With DFT-r2SCAN, we obtain for hexagonal TaWN₂ (space group P6̄m2) a unit cell volume (Z = 1) of 42.10 Å³ and a volume per atom of 10.52 Å³.
With DFT-PBEsol, we obtain for tetragonal Zn₄SSe₂Te (space group I4̄2m) a conventional cell volume of 364.4 Å³, a number of formula units Z of 2 and a volume per atom of 22.77 Å³.
Calculations on cubic Mo₂AuSe₄ (space group Fd3̄m) with r2SCAN+rVV10 (remark: not the ground state) yield a unit cell volume (Z = 8) of 1277 Å³ and a volume per atom of 22.81 Å³.
With DFT-HSE06, we obtain for ScMnCo4 (space group F-43m) a volume of the unit cell of 326.8 Å³ and a number of atoms in the cell of 24.
Calculations on tetragonal Fe₄Pt (space group I4/m) with DFT-r2SCAN yield a unit cell volume (Z = 2) of 126.4 Å³.
With DFT-PBEsol, we obtain for orthorhombic Rb₂InBi (space group Cmcm) a volume of the unit cell (16 atoms) of 644.8 Å³.
Calculations on VMo2NbO8 (space group P2/m) with DFT-PBEsol yield a cell volume (Z = 1) of 128.3 Å³.
With DFT-r2SCAN, we obtain for K2BeH4 (space group Pnma) a unit cell volume of 402.6 Å³ and a number of atoms in the cell of 28.
With DFT-PBEsol, we obtain for rhombohedral SrZrN₂ (space group R3̄m) a cell volume (hexagonal axes) of 170.8 Å³ and a number of formula units Z of 3.
Calculations on CaTiV2O7 (space group Pnma) with r2SCAN+U yield a volume of the unit cell of 574.2 Å³ and a number of atoms in the cell of 44.
Calculations on monoclinic Ag₂MgHfO₄ (space group C2/m) with DFT-PBE yield a cell volume V (Z = 2) of 223.7 Å³ and a volume per atom of 13.98 Å³.
Calculations on orthorhombic SiO₂ (space group Pna2₁) with rigid-ion Morse (force field) (remark: doubtful) yield a volume of the unit cell of 181.5 Å³ and a number of atoms in the cell of 12.
With rev-vdW-DF2, we obtain for trigonal Hf₃Se₄Te₂ (space group P3̄m1) a unit cell volume of 238.9 Å³, a number of formula units Z of 1 and a volume per atom of 26.54 Å³.
With DFT-PBEsol, we obtain for trigonal Co₆Ir₂Ga₇Al₂ (space group P3̄m1) a volume of the unit cell (17 atoms) of 215.1 Å³.
With PBE+U, we obtain for RbScCo2F10 (space group Pmma) a unit cell volume (28 atoms) of 378.6 Å³.
Calculations on rock-salt LiBr (space group Fm3̄m) with DFT-PBE yield a volume of the unit cell (8 atoms) of 167.4 Å³.